DFT results

- Ti₄C₂GeSn (space group P-6m2): SevenNet-l3i5 (machine-learned potential) unit cell volume 113.9 Å³, number of formula units Z 1
- CuNiPtHf (space group F-43m): DFT (r2SCAN) unit cell volume 234.1 Å³, number of atoms in the cell 16, volume per atom 14.63 Å³
- GeS₂F₁₂ (space group Pnnm): r2SCAN+rVV10 unit cell volume 416.7 Å³, number of atoms in the cell 30
- NOCl (space group Pnma): r2SCAN+D3(BJ) unit cell volume 215.9 Å³, number of atoms in the cell 12, volume per atom 17.99 Å³
- α-quartz SiO2 (space group P3221): PBE+D3 unit cell volume (9 atoms) 110.3 Å³
- elemental bismuth-I: DFT (PBE) unit cell volume (hexagonal axes, 6 atoms) 220.2 Å³
- Na₂Si₄O₉ (sodium tetrasilicate) (space group P-1): r2SCAN+rVV10 unit cell volume 405.3 Å³, number of formula units Z 2
- AuHfTi (space group P-3m1): r2SCAN+rVV10 unit cell volume 107.6 Å³, number of formula units Z 2
- Au₄Nb (space group I4/mmm): AM05 unit cell volume (10 atoms) 169.1 Å³
- L11 NiCu (space group R-3m): PET-OMat-S (machine-learned potential) unit cell volume (hexagonal axes, 6 atoms) 66.99 Å³
- Nb₄TaCN₄ (space group P3m1): DFT (r2SCAN) unit cell volume (Z = 1) 109.6 Å³, volume per atom 10.96 Å³
- MgPbSiO₄ (space group P1): DFT (PBE) unit cell volume 111.5 Å³, number of formula units Z 1